HSE06 with spin–orbit coupling predicts that n-type carriers in MgSb2F12 in P-1, no. 2 has a Seebeck coefficient at 300 K and a carrier concentration of 1e+18 cm⁻³ of -460 μV/K, a Seebeck coefficient at 300 K and a carrier concentration of 1e+19 cm⁻³ of -265 μV/K, a Seebeck coefficient at 300 K and a carrier concentration of 1e+20 cm⁻³ of -100 μV/K and a Seebeck coefficient at 300 K and a carrier concentration of 1e+21 cm⁻³ of -23 μV/K.

sX-LDA gives hexagonal CdTe (+1% strain along [0001], no Poisson relaxation) a lowest q = 0 optical phonon frequency ν_opt (minus sign if imaginary) of 30.45 cm-1.

optB88-vdW gives SnNb2O6 in C2/c (remark: doubtful: it includes the strain energy of another functional's geometry) a formation enthalpy of -2.70 eV per atom.

DFT-r2SCAN gives the (101) TiGe2O6 surface in Cc, no. 9 a specific surface energy of 0.77 J m-2.

r²SCAN+rVV10 gives Sr2Ca2Bi2S in I4/mmm a splitting of the top two valence bands of 0.08 eV.

HSE06+D3 predicts that Bi2Sn2Te2Se3 in P-3m1, no. 164 has an atomic volume of 28.6 Å3/atom.

r²SCANh predicts that Ca7BiGa16Se16S16 in P2, no. 3 (remark: the magnetic order is undecided) has a max. atomic moment of 0.32 μB and a magnetisation μ0M of 0.01 T.

DFT-r2SCAN predicts that GdMoN3 in C2/c, no. 15 has an energy above the convex hull of 0.0 meV atom⁻¹, a cohesion energy of 5.88 eV per atom and a crystal density of 6.53 g/cm^3.

DFT-r2SCAN predicts that the (01-18) surface plane of smithsonite (ZnCO3) in R-3c, no. 167 (terminated by O over ZnCO) has an E − E_VBM of occupied surface states of 0.54 eV and a mean of the two principal surface stresses (tension positive) of 0.9 N/m.

DFT-r2SCAN gives Sc2MnOs2Sn in P-3m1 a lowest q = 0 optical phonon frequency ν_opt (minus sign if imaginary) of 95.90 cm-1.

DFT-r2SCAN predicts that VNO in P2_1/c, no. 14 (in the NbNO lattice) (remark: doubtful: two programs disagree under PBEsol) has a mean nearest-neighbor separation of 1.701 angstrom.

WC predicts that Li3Mg in Fm-3m, no. 225 has an atomic volume of 20.2 Å3/atom.

DFT-r2SCAN predicts that fluorite CeO2 has an average linear thermal expansion coefficient at 300 K of 10.7 ppm/°C, a mean αL (300–1000 K) of 11.8 ppm/°C, a mean linear CTE at 300 K (full QHA) of 11.4 ppm/°C, a thermodynamic Gruneisen parameter (300 K) of 2.34, a (∂P/∂T)_V at 300 K of 6.0 MPa/K and a zero-point lattice expansion ΔV/V of 0.68 % of volume. Experiment gives it a linear thermal expansion coefficient of 10.6 10⁻⁶/K (cubic).

DFT-PBEsol gives the (101) surface of Ni5Ga4Al in P4/mmm (8.5 Å film) a density of states within about 0.2 eV of the Fermi energy of 0.605 states/eV per atom.

DFT-r2SCAN gives the (001) surface of Sr8RhSi2O14 in C2 (ending in SrO over O, from the bulk band edges) a surface IP of 3.43 eV.

DFT-r2SCAN gives ScHfSn4 in Amm2, no. 38 an interband part of Im ε(ω) at a photon energy of 3 eV of 20 and an interband part of Im ε(ω) at a photon energy of 5 eV of 10.